First-principles data

orthorhombic YGa₃N₄ (Pmm2) / HSE06 / min. optical phonon freq. at Γ (imag. as negative): 115.4 cm⁻¹
MnSbTe3 (Pnma) / r2SCAN+rVV10 / E_form: -0.28 eV atom⁻¹